Calculated properties

Task: estimate the PET-OMat-S+D3(BJ) (machine-learned potential) result for orthorhombic Sc4AlInN6 in No. 65.
Answer: conventional cell volume (Z = 2) 265.7 Å³

Q: What does DFT (LDA) give for In2Al2N3Sb in Cm?
A: The volume of the conventional unit cell (16 atoms) is 265.4 Å³.

Q: What does DFT-PBEsol give for tetragonal ordered K0.6Na0.4Br in No. 139?
A: The unit cell volume is 637.1 Å³ and the number of atoms in the cell is 20.

Task: estimate the DFT (LDA) result for trigonal Ta2ReS2Se4 in No. 156.
Answer: cell volume 181.9 Å³, number of formula units Z 1 and volume per atom 20.21 Å³

Task: estimate the DFT-r2SCAN result for monoclinic CsNaO in No. 14.
Answer: conventional cell volume (Z = 4) 279.0 Å³

Q: What does DFT-r2SCAN give for monoclinic Ca2Sc2O5 in No. 12?
A: The unit cell volume (Z = 4) is 443.9 Å³.

Task: estimate the DFT-r2SCAN result for tetragonal ordered Mg0.75Zn0.25O in No. 129.
Answer: cell volume (16 atoms) 150.1 Å³

Q: What does DFT-r2SCAN give for tetragonal ScNi4As2 in No. 136?
A: The cell volume V is 184.2 Å³ and the number of atoms in the cell is 14.

Task: estimate the DFT-PBEsol result for LaCu5F8 in I-4m2 (remark: doubtful: two programs disagree under PBEsol).
Answer: unit cell volume 421.1 Å³, number of formula units Z 2 and volume per atom 15.04 Å³

Task: estimate the DFT-HSE06 result for monoclinic Ir2Sb2SeS in No. 4.
Answer: unit cell volume 228.6 Å³ and number of formula units Z 2

Task: estimate the DFT-PBEsol result for tetragonal Y2AsPS8 in No. 119.
Answer: unit-cell volume 564.4 Å³, number of atoms in the cell 24 and volume per atom 23.52 Å³

Task: estimate the rev-vdW-DF2 result for rhombohedral PtS2 in No. 166.
Answer: cell volume (hexagonal axes) 199.0 Å³, number of formula units Z 3 and volume per atom 22.11 Å³

Q: What does Tersoff (force field) give for monoclinic SiGe in No. 8?
A: The unit-cell volume is 340.4 Å³ and the number of formula units Z is 8.

Task: estimate the r²SCAN+rVV10 result for monoclinic Sn3Se5 in No. 6.
Answer: volume of the unit cell (Z = 6) 1273 Å³ and volume per atom 26.52 Å³

Task: estimate the DFT-PBEsol result for monoclinic Au3NbSe2STe in No. 8.
Answer: unit cell volume (16 atoms) 430.2 Å³ and volume per atom 26.89 Å³

Task: estimate the TM result for tetragonal MoRuSi in No. 107.
Answer: volume of the conventional unit cell 80.79 Å³ and number of formula units Z 2

Task: estimate the DFT-r2SCAN result for SrTiP2O8 in P-3.
Answer: volume of the unit cell 150.9 Å³ and number of formula units Z 1

Task: estimate the DFT-r2SCAN result for orthorhombic LaSBr in No. 61.
Answer: unit cell volume 715.7 Å³, number of atoms in the cell 24 and volume per atom 29.82 Å³

Task: estimate the SevenNet-l3i5 (machine-learned potential) result for CsK3Au2Sb2 in Pm (remark: doubtful: it relaxed to a cell whose proportions differ from the given one's by over 8%).
Answer: unit cell volume 300.5 Å³ and number of atoms in the cell 8

Task: estimate the PBE+D3(BJ) result for WPI in P63mc.
Answer: unit cell volume 119.7 Å³ and number of formula units Z 2

Q: What does optB86b-vdW+U give for tetragonal Zn2GaPN4 in No. 82?
A: The volume of the unit cell (Z = 2) is 168.2 Å³ and the volume per atom is 10.51 Å³.

Task: estimate the DFT-r2SCAN result for tetragonal K2AgF5 in No. 123.
Answer: unit cell volume (Z = 1) 143.8 Å³

Task: estimate the DFT-r2SCAN result for orthorhombic MnPd5H4 in No. 65.
Answer: unit cell volume 200.4 Å³ and number of atoms in the cell 20

Q: What does DFT-r2SCAN give for monoclinic Zn3Mn3O8 in No. 12?
A: The volume of the unit cell is 294.0 Å³ and the number of formula units Z is 2.